First-principles data

formula	space group	system	theory	remark	barrier to splitting gaseous H2O in r2SCAN [eV]
Al3Ir4Li	I4/mmm	(100) slab	r2SCAN	on (100), with the saddle 0.21 eV below the gas	0.00
TiHf3N	C2/m	(11-1) slab	r2SCAN	on (11−1), with the saddle 1.07 eV below the gas	0.00